Calculated properties

compound; symmetry; theory; result
Mo₄Tl₂O₁₃; P6₃; r2SCANh; unit cell volume (Z = 2) 665.0 Å³
CrZrP; I4/mmm; r2SCAN meta-GGA; unit cell volume (12 atoms) 185.6 Å³